PBEsol gives Al2LaZn3 (P6/mmm) a bulk elastic modulus of 77 GPa.

r²SCAN predicts that sanguite (potassium copper trichloride) has a bulk elastic modulus of 18 GPa.